Task: estimate the DFT-r2SCAN result for Ruddlesden-Popper Ba2ZrO4 (I4/mmm).
Answer: specific heat c at T = 300 K 0.355 J/g·K

Task: estimate the DFT-r2SCAN result for Cu₄O₃ (#141).
Answer: specific heat c at T = 300 K 0.466 J/g·K

Task: estimate the DFT-r2SCAN result for ordered Ga₀.₅Al₁.₅O₃ (#2).
Answer: specific heat c at T = 300 K 0.673 J/g·K

Q: What does r2SCAN+rVV10 give for luzonite-type In₀.₂₅Ga₀.₇₅As?
A: The specific heat c at T = 300 K is 0.301 J/g·K.